## Ru2Zn2P [P4/mbm]
DFT-r2SCAN results
electric field gradient Vzz at Ru: -3.75 ×10²¹ V/m²
Ru quadrupolar asymmetry parameter ηQ: 0.30
magnitude of the Ru quadrupole coupling constant: 41.7 MHz
highest NQR transition frequency for Ru: 12.3 MHz
electric field gradient Vzz at Zn: 6.88 ×10²¹ V/m²
Zn quadrupolar asymmetry parameter ηQ: 0.65

## BeP2 [Pna21]
DFT-r2SCAN results
magnetic moment: 0.00 μB per atom

## Mo2 S2 Se4 W1 [Cm], +2.4% uniaxial strain parallel to [010]
optB88-vdW results
strain-induced change in total energy: 5.851 meV/atom
σ (uniaxial, tension positive): 3.742 GPa

## Co2 Ta2 Zn1 [P4/mbm]
DFT-r2SCAN results
bulk modulus: 191 GPa

## Cu1 In2 Li1 Te4 [I-4]
HSE06 with spin-orbit coupling results
DOS effective mass of electrons in the n region: 0.26 m₀
computed difference between the lowest direct and fundamental band gaps (E_dir − Eg): 0.00 eV

## Ag3 Br2 F6 Sb1 [C2/m], inner-shell 3d5/2 electrons of Ag atoms
DFT-HSE06 results
binding energy relative to the valence band maximum: 364.85 eV

## Cr1 N3 Sr2 [P-1]
DFT-r2SCAN results
E_above_hull: 0.0 meV/atom
E_coh: 4.67 eV atom⁻¹
density ρ: 4.79 g/cc

## chromium sulfur bromide [Pmmn]
r²SCAN+rVV10 results
E_above_hull: 0.0 meV/atom
E_coh: 3.84 eV atom⁻¹
density ρ: 4.09 g/cc
expt.: density 4.099 g/cm³ (single crystal, 294 K, X-ray density, single-crystal X-ray diffraction)

## Ca2 Se8 Zr3 [R-3m]
the learned potential PET-MAD, at its own relaxed structure and not DFT's results
mean atomic volume of the MLFF-optimized structure: 30.42 Å³/atom
ML-potential energy of formation for structures optimised with the same potential: -0.436 eV atom⁻¹
energy relative to competing phases from a machine-learning potential at its own optimized geometries: 1370 meV/atom

## Sc2Mo3Ge4 [Pnma]
DFT-r2SCAN results
elastic constant C44: 106 GPa
elastic constant C55: 86.6 GPa
elastic constant C66: 80.8 GPa

## Cu1 Er3 Ge1 S7 [P6_3], absolute temperature 300 K
DFT-r2SCAN results
third- to second-order force ratio F3/F2 in percent at classical thermal displacements: 17
4ph percentage of the scattering rate of heat-carrying modes: 8
tunnelling contribution as a percentage of thermal conductivity: 10

## Bi1 P1 Si1 [P3m1]
r²SCAN+rVV10 results
energy of exfoliation: 27.4 meV Å⁻²
E_exf per atom: 95 meV/atom
Fermi-level DOS of the isolated layer: 0.15 per eV per atom
vacuum level difference between the two sides of the monolayer: 1.47 eV
overall nucleus-to-nucleus thickness of the 2D sheet: 3.73 Å